First-principles data

Q: What does r²SCAN give for Ti$_{3}$GaB$_{4}$ (Pmmm, orthorhombic)?
A: The resistivity times mean free path along worst axis is 28.5 ×10⁻¹⁶ Ω m².

Task: estimate the r²SCAN+rVV10 result for RbTl$_{2}$VBr$_{8}$ (P2/m, monoclinic).
Answer: net magnetic moment 0.00 μB per atom